Calculated properties

| Formula | Space group | Case | Functional | Remark | Result | experimental value |
|---|---|---|---|---|---|---|
| La2ZnP4 | P-4m2 | - | DFT (r2SCAN) | - | mean energy of the filled phosphorus 3p states measured from the Fermi level -2.22 eV | - |
| intermetallic Sr5Cu4 | P63/mcm, hexagonal | - | DFT (r2SCAN) | - | ⟨q_Bader⟩(Sr) 1.19 e; ⟨q_Bader⟩(Cu) -1.49 e | - |
| ZrRhZn | Cmcm | (010) surface, ending in 2 Zn over Rh and, on the other side, ending in Rh over Zr | DFT (r2SCAN) | - | avg. surface energy γs 1.74 J/m²; isotropic part of the mean tensile surface stress 1.8 N/m | - |
| MgCdSn2P4 (magnesium cadmium tin phosphide) | I-4, tetragonal | - | r2SCAN+rVV10 | - | high-frequency edge of the phonon DOS 378 1/cm; maximum longitudinal phonon frequency at the Gamma point 378 1/cm; average phonon frequency 218 1/cm; Debye characteristic temperature from the first moment of the phonon spectrum 418 K; largest phonon DOS gap 58 1/cm; zero-point energy 40.6 meV per atom | - |
| intermetallic Cs4CdZnSn2 | C2/m, monoclinic | - | MACE-MPA-0 (machine-learned potential) | doubtful: it relaxed to a cell whose proportions differ from the given one's by over 8% | incompressibility 13 GPa | - |
| Cu3AsS4 | I-42m | - | an optimally tuned hybrid (PBE-based) | - | tuned SR EXX fraction 24.7 %; mean-square spread of the Wannier orbital chosen for optimal tuning 3.06 Å² | - |
| TiTaWRh | P4mm | - | DFT (r2SCAN) | - | ⟨q_Bader⟩(Ti) 1.32 e; ⟨q_Bader⟩(Ta) 0.96 e; ⟨q_Bader⟩(W) -0.95 e; ⟨q_Bader⟩(Rh) -1.33 e | - |
| Rh3Zn2Sb (rhodium zinc antimonide) | P-3m1, trigonal | - | r2SCAN+SOC | - | cell volume per atom 14.5 Å^3/atom | - |
| Rb2CuCoCl6 (rubidium copper cobalt chloride) | C2/m, monoclinic | - | r2SCAN+U | - | calculated bandgap energy 0.72 eV | - |
| LaPtAlO6 | P312 | at 600 K | DFT (r2SCAN) | - | median phonon MFP for thermal transport 7.1 nm; median group velocity vg of the heat carriers 2.5 km s⁻¹; median lifetime of the phonons responsible for heat conduction 3.0 ps | - |
| cubic PbTiO3(100)/tetragonal LaCuOSe(102) | - | - | r2SCAN+rVV10 | - | work of separation (WoS) 1.44 J/m²; minimum interfacial distance 1.95 angstrom; interface dipole barrier 0.192 eV | - |
| intermetallic Rh3InGa2 | P4/mmm, tetragonal | - | DFT (r2SCAN) | - | principal EFG component Vzz at the In site -5.29 ×10²¹ V/m²; η of the EFG at In 0.00; magnitude of e²qQ/h at the In site 98.8 MHz; highest pure quadrupole resonance frequency of indium 16.5 MHz; principal EFG component Vzz at the Ga site -0.77 ×10²¹ V/m²; η of the EFG at Ga 0.00 | - |
| Li2MgSiS4 | I-4, tetragonal | +2% biaxial strain parallel to (001) | B1WC | - | calculated lowest direct bandgap 4.591 eV | - |
| CaCuMg14O16 (calcium copper magnesium oxide) | Pmmm, orthorhombic | T/K = 300 | DFT (r2SCAN) | - | κ_lat (a axis) 19 W/(m K); lattice thermal conductivity along the b axis 19 W/(m K); κL,c 17 W/(m K) | - |
| niobium disulfide | C2/m, monoclinic | - | r2SCAN+D3(BJ) | doubtful: the cell's symmetry or starting geometry may have kept it from a lower structure | average DOS within approximately ±0.4 eV of the Fermi level 0.517 states/eV per atom | - |
| C14 Laves phase KAu2 | P63/mmc | - | DFT (r2SCAN) | - | high-frequency edge of the phonon DOS 164 1/cm; average phonon frequency 94 1/cm; Debye characteristic temperature from the first moment of the phonon spectrum 180 K; largest phonon DOS gap 0 1/cm; zero-point energy 17.5 meV per atom; constant-volume specific heat (Cv, 298 K) 0.169 kJ/(kg K) | - |
| CsHg2Br4 (cesium mercury bromide) | P1, triclinic | - | r2SCAN+rVV10 | - | ⟨q_Bader⟩(Cs) 0.87 e; ⟨q_Bader⟩(Hg) 0.55 e; ⟨q_Bader⟩(Br) -0.49 e | - |
| Si→Sb substitution at the MoSi2(001)/Si(110) junction interface | - | at a coverage of 1.59 × 10¹⁴ atoms cm⁻² | hybrid DFT (HSE06) | the contact is strongly strained; the reference site may not be converged; an idealized interface; the same calculation in r2SCAN failed its lab check | segregation energy from bulk Si -1.10 eV; interface segregation energy with respect to a bulk-like site in MoSi2 -1.75 eV; partition energy ΔE_part (MoSi2 − Si) 0.65 eV | - |
| AgCrHfS4 (silver chromium hafnium sulfide) | Cm, monoclinic | - | hybrid DFT (HSE06) | - | calculated bandgap energy 1.76 eV | - |
| MoSeBr | F-43m | - | r2SCAN shifted to the HSE06 gap | - | linear absorption coefficient (direct transitions, 589 nm) 2.9 per μm; ideal solar cell efficiency for a 0.5 μm thick absorber with direct absorption only 20.7 % | - |
| TiCrGe (titanium chromium germanide) | I4/mmm, tetragonal | - | DFT (r2SCAN) | - | density 6.27 g cm⁻³; energy relative to the most stable decomposition products 14 meV per atom; cohesive energy 4.46 eV per atom; electronic DOS g(EF) 0.51 per eV per atom | - |
| takedaite (calcium orthoborate) | - | T/K = 300 | DFT (r2SCAN) | - | frequency ω at which the normalized cumulative κL of 100 nm grains reaches 50% 145 1/cm; frequency ω at which the normalized cumulative κL of 100 nm grains reaches 90% 374 1/cm | - |
| super-tetragonal bismuth ferrite | - | - | optB88-vdW | - | magnetization M 0.00 μB per atom | BiFeO3 (perovskite): saturation moment per atom 0.01 μB (in a saturating field, 5 K, weak ferromagnetism of canted antiferromagnet, epitaxial film, SQUID magnetometry) |
| MgCdSeS | P3m1, trigonal | - | AMSET without the carriers' screening of phonons (r2SCAN's bands fitted to HSE06's, with spin-orbit coupling) | - | Fröhlich scattering fraction for electrons in the impurity-free crystal at 600 K 96 %; n-type power factor anisotropy at 600 K (AMSET, best-axis peak over worst-axis value at the same doping) 1.0; AMSET-calculated best-axis power factor (PF) at 600 K, maximized over electron concentration 3.2 μW/(cm K²); n-type electrical conductivity from AMSET at a carrier density of 10¹⁹ cm⁻³ and T = 600 K 85 S/cm; electron mobility at n = 10¹⁹ cm⁻³ and 600 K (AMSET) 53 cm² V⁻¹ s⁻¹ | - |
| intermetallic Ir4ZnAl3 | Pmmm, orthorhombic | - | DFT (r2SCAN) | - | E_form -0.88 eV per atom | - |
| KNaO | P4/nmm | electrons | HSE06 + spin-orbit coupling | - | S (300 K, doping 1e+18 cm⁻³) -370 μV K⁻¹; S (300 K, doping 1e+19 cm⁻³) -182 μV K⁻¹; S (300 K, doping 1e+20 cm⁻³) -53 μV K⁻¹ | - |
| Y3SbP2 | P-3m1 | 121Sb Mössbauer spectrum | DFT (r2SCAN) | - | Sb isomer shift relative to InSb 1.28 mm/s; eQV_zz(Sb) 0.86 mm/s; principal EFG component Vzz at the Sb site -1.96 ×10²¹ V/m²; η of the EFG at Sb 0.00 | - |
| BiRuSe (bismuth ruthenium selenide) | P21/c, monoclinic | - | DFT (r2SCAN) | - | modulus of rigidity 74.5 GPa; E-modulus 185 GPa; Poisson's ratio ν 0.24; density 10.2 g cm⁻³; inverse volume compressibility 117 GPa; universal anisotropy index (5G_V/GR + KV/KR − 6) 0.32 | - |
| Ti2Ru5B4 (titanium ruthenium boride) | Pbam, orthorhombic | - | DFT (r2SCAN) | - | worst-axis resistivity scaling figure of merit ρ0 × λ 41.7 ×10⁻¹⁶ Ω m² | - |
| intermetallic Mg2IrZn | Pmmn, orthorhombic | - | DFT (r2SCAN) | - | principal EFG component Vzz at the Mg site 0.81 ×10²¹ V/m²; η of the EFG at Mg 0.44; magnitude of e²qQ/h at the Mg site 3.88 MHz; highest pure quadrupole resonance frequency of magnesium 1.12 MHz; principal EFG component Vzz at the Zn site 4.68 ×10²¹ V/m²; η of the EFG at Zn 0.22 | - |
| Sr2Ag(PO4)2 | C2/m, monoclinic | T/K = 600 | DFT (r2SCAN) | - | κ_lat (a axis) 1.4 W/(m K); lattice thermal conductivity along the b axis 1.4 W/(m K); κL,c 1.1 W/(m K) | - |
| InAl3P3As | Pm | - | hybrid DFT (HSE06) | - | lowest zone-centre optic mode frequency (negative when imaginary) 66.46 1/cm | - |